1. CaCN2(01-12)/B6O(01-12) heterointerface: r2SCAN+rVV10 with HSE06 band edges valence band offset of the film with respect to the substrate -1.43 eV, conduction band offset of the film with respect to the substrate 0.62 eV
2. orthorhombic perovskite NaUO3(101) surface: r²SCAN surface IP 2.96 eV
3. Rh4SnSb3 in Pm: r²SCAN DOS at the Fermi level (SOC included) 0.42 per eV per atom
4. 2H-TaS2: r2SCAN+rVV10 calculated bandgap 0.13 eV